First-principles data

CuRhTeSe3 (P-1) was studied in r²SCAN, where its unit cell volume equals 242.5 Å³, its number of atoms in the cell equals 12 and its volume per atom equals 20.21 Å³.